| Formula | Space group | Method | Result |
|---|---|---|---|
| Pd₄In₅Ga₃ | P-43m | DFT (PBEsol) | unit cell volume 238.8 Å³; number of formula units Z 1 |
| Sm₂Zr₃Ge₄ | P2₁/c | r2SCAN meta-GGA | unit cell volume (Z = 2) 385.9 Å³ |